Within PBE+D3(BJ), an isolated sheet of ZnSiCS [R3m, #160] (1L nanosheet) is found to have an energy of cleavage of 0.5 J/m2.
An isolated sheet of Sn4SeS7 [P3m1, #156] (2 layers thick) was studied in MACE-MPA-0+D3(BJ) (machine-learned potential), where its energy of cleavage equals 0.3 J/m2.
A sheet of PbZrS2F2 [P4mm] (3 layers) was studied in PBE+D3(BJ), where its energy of cleavage equals 1.2 J/m2.
A sheet of Sn3S4Se2 [C2/m] (2 layers) was studied in vdW-DF-C09, where its energy of cleavage equals 0.4 J/m2.
Within PET-MAD-S 1.6+D3(BJ) (machine-learned potential), a sheet of SnSSe [Cm] (1 layer) is found to have an energy of cleavage of 0.3 J/m2.
Within PBE+D3(BJ), an isolated sheet of γ-indium monoselenide [R3m, #160] (2 layers thick) is found to have an energy of cleavage of 0.3 J/m2.
An isolated sheet of NaSbSeTe [Pmn21, #31] (1L nanosheet) was studied in PBE+D3(BJ), where its energy of cleavage equals 0.5 J/m2.
Within SevenNet-0+D3(BJ) (machine-learned potential), an isolated sheet of Sn3S2Se4 [Cm, #8] (1L nanosheet) is found to have an energy of cleavage of 0.3 J/m2.
Within MACE-MPA-0+D3(BJ) (machine-learned potential), an isolated sheet of W3MoS6Se2 [Cm, #8] (1L nanosheet) is found to have an energy of cleavage of 0.5 J/m2.
Within DFT (LDA), an isolated sheet of 6H-cadmium(II) iodide [P-3m1, #164] (2 layers thick) is found to have an energy of cleavage of 0.1 J/m2.
A sheet of GeBi2Te4 [R3m] (2 layers) was studied in rVV10, where its energy of cleavage equals 0.5 J/m2.
Within MACE-MPA-0+D3(BJ) (machine-learned potential), an isolated sheet of ZrSn2S6 [C2/m, #12] (1L nanosheet) is found to have an energy of cleavage of 0.4 J/m2.
Within PBE+D3(BJ), a sheet of Sb2Te3 [R-3m] (2 layers) is found to have an energy of cleavage of 0.5 J/m2.
Within PBE+D3(BJ), an isolated sheet of skippenite (Bi2Se2Te) [R-3m, #166] (2 layers thick) is found to have an energy of cleavage of 0.4 J/m2.
Within PBE+D3(BJ), an isolated sheet of WSTe [P-3m1, #164] (3 layers thick) is found to have an energy of cleavage of 0.6 J/m2.
Within MACE-MPA-0+D3(BJ) (machine-learned potential), an isolated sheet of HfSSe [C2/m, #12] (2 layers thick) is found to have an energy of cleavage of 0.4 J/m2.